First-principles data

Task: estimate the r²SCAN+rVV10 result for amorphous Ge24Te76 (remark: a learned potential made the glass).
Answer: density 5.32 g/cm³

Task: estimate the r²SCAN result for KNa$_{8}$Tl$_{4}$ (I4/mmm).
Answer: density 4.12 g/cm³, energy above competing phases 21 meV/atom, cohesive energy 1.48 eV/atom and states at Fermi level 0.37 per eV per atom

Q: What does r²SCAN+rVV10 give for amorphous SiO$_{2}$–ZrO$_{2}$–ZnO (66 mol% SiO$_{2}$, 23 mol% ZrO$_{2}$, 11 mol% ZnO) (remark: a learned potential made the glass)?
A: The density is 3.14 g/cm³.

Task: estimate the r²SCAN result for Ca$_{3}$Ga$_{3}$Sn$_{2}$O$_{12}$ (Ia$\bar{3}$d).
Answer: density 5.05 g/cm³, energy above competing phases 16 meV/atom, cohesive energy 5.13 eV/atom and states at Fermi level 0.55 per eV per atom

Q: What does r²SCAN give for Au$_{2}$AlRhO$_{4}$ (P$\bar{3}$m1)?
A: The density is 10.24 g/cm³, the energy above competing phases is 61 meV/atom and the cohesive energy is 4.73 eV/atom.

Task: estimate the DFT-LDA result for Sc6Ti2O13 (Amm2).
Answer: density 3.70 g/cm³ and energy above competing phases 41 meV/atom

Q: What does SCAN give for Ba$_{4}$Ru$_{6}$O$_{19}$ (I23)?
A: The density is 5.83 g/cm³.

Q: What does r²SCAN+U+rVV10 give for cobalt tellurite (Pnma)?
A: The density is 6.51 g/cm³ and the energy above competing phases is 21 meV/atom.